Computed values

DFT-LDA gives Li2MgPb (space group Fm-3m) a unit cell volume (16 atoms) of 291.1 Å³ and a volume per atom of 18.19 Å³.
r2SCAN+rVV10 gives CsBe$_{2}$BS$_{4}$ (space group Ima2, #46) a unit cell volume (32 atoms) of 711.0 Å³.
r2SCAN+U gives Ti$_{2}$NbO$_{3}$ (space group P-62m, #189) a conventional cell volume (6 atoms) of 65.76 Å³ and a volume per atom of 10.96 Å³.
WC gives CoNi (space group R-3m, #166) a volume of the conventional unit cell (hexagonal axes, 6 atoms) of 62.50 Å³.
r2SCAN+SOC predicts that CsRb3Pt2H4 (space group Amm2) has a volume of the conventional unit cell of 481.9 Å³ and a number of formula units Z of 2.
HSE06 hybrid DFT predicts that Mg6SnAl (space group P4/mmm) has a volume of the unit cell (Z = 1) of 172.5 Å³.
DFT (PBEsol) predicts that CaAlSiH (space group P3m1) has a unit cell volume of 66.88 Å³, a number of formula units Z of 1 and a volume per atom of 16.72 Å³.
DFT (PBEsol) gives iron disilicide (space group Fmmm, #69) a conventional cell volume (24 atoms) of 288.8 Å³ and a volume per atom of 12.03 Å³.
HSE06 hybrid DFT predicts that In$_{3}$BN$_{2}$SbP (space group Cm, #8) has a conventional cell volume (16 atoms) of 296.5 Å³.
r2SCAN meta-GGA predicts that Sr$_{3}$Co$_{4}$Si$_{4}$ (space group I-43m, #217) has a unit-cell volume of 394.0 Å³, a number of formula units Z of 2 and a volume per atom of 17.91 Å³.
r2SCAN+D3(BJ) predicts that Cu$_{2}$Ga$_{2}$S$_{3}$Se (space group R3m, #160) has a cell volume (hexagonal axes) of 470.9 Å³ and a number of formula units Z of 3.
r2SCANh gives Cs$_{2}$Au$_{2}$CdBi$_{2}$ (space group C2/m, #12) a volume of the unit cell of 649.3 Å³ and a number of formula units Z of 2.
DFT (PBEsol) gives A15 V$_{3}$Sn a conventional cell volume (Z = 2) of 117.7 Å³.
SOGGA gives Y3Ru2In (space group P4/mmm) a cell volume V of 126.2 Å³ and a number of formula units Z of 1.
HSE06+D3 gives AlBr2I (space group C2/m) a unit cell volume of 493.9 Å³ and a number of atoms in the cell of 16.
LAK gives NiAs-type molybdenum mononitride a unit cell volume (Z = 2) of 41.23 Å³ and a volume per atom of 10.31 Å³.